Calculations on L12 TiAl3 in Pm-3m with EAM (force field) yield a cell volume of 67.87 Å³ and a number of atoms in the cell of 4.

Calculations on trigonal Sn$_2$Ge$_3$Si$_3$ in P3m1 with DFT (PBEsol) yield a unit-cell volume of 195.5 Å³, a number of formula units Z of 1 and a volume per atom of 24.44 Å³.

With r2SCAN meta-GGA, we obtain for tetragonal EuMnCoGe$_2$ in I-4m2 a conventional cell volume of 179.8 Å³, a number of formula units Z of 2 and a volume per atom of 17.98 Å³.

Calculations on HfNb3Ti2N6 in P3m1 with r²SCAN+SOC yield a volume of the conventional unit cell (Z = 1) of 125.2 Å³.

Calculations on perovskite-type rubidium niobate in Amm2 with DFT (PBEsol) yield a unit-cell volume (Z = 2) of 134.4 Å³ and a volume per atom of 13.44 Å³.

With DFT (PBEsol), we obtain for Ga4PAsSb2 in Cm a unit-cell volume of 395.6 Å³ and a number of formula units Z of 2.

With r²SCAN+rVV10, we obtain for Sr4Bi2O in I4mm a cell volume V (Z = 2) of 437.2 Å³.

With MACE-MPA-0 (machine-learned potential), we obtain for tetragonal Hf$_4$Ru$_5$Sn in P4/mmm a unit cell volume (Z = 1) of 169.6 Å³.

Calculations on CrWB2 in Amm2 with SevenNet-l3i5 (machine-learned potential) yield a volume of the conventional unit cell (8 atoms) of 76.26 Å³.

Calculations on rhombohedral V$_2$Te$_3$ in R-3 with DFT (PBE) yield a unit-cell volume (hexagonal axes) of 749.8 Å³, a number of formula units Z of 6 and a volume per atom of 24.99 Å³.

Calculations on ZrTaSi4 in Pmma with SevenNet-0 (machine-learned potential) yield a cell volume V (12 atoms) of 191.3 Å³.

With DFT (PBEsol), we obtain for tetragonal YAu$_2$ in I4/mmm a unit cell volume of 120.9 Å³ and a number of atoms in the cell of 6.